Calculated properties

orthorhombic YF3(010)/tetragonal MgF2(110) by r2SCAN+rVV10 with HSE06 band edges => valence offset (film less substrate) -0.16 eV, conduction offset (film less substrate) 0.53 eV
Fm-3m PbF2(111) on P63mc CdSe(0001)A, fit 2 by r2SCAN+rVV10 with HSE06 band edges => valence offset (film less substrate) -1.84 eV, conduction offset (film less substrate) 2.13 eV
Fm-3m PbS(100) on P63/mmc CuAlO2(10-10) by r2SCAN+rVV10 with HSE06 band edges => valence offset (film less substrate) 2.03 eV
cubic MgAl2O4(110)/monoclinic BiScO3(010) by r2SCAN+rVV10 with HSE06 band edges => valence offset (film less substrate) -0.920 eV, conduction offset (film less substrate) 2.76 eV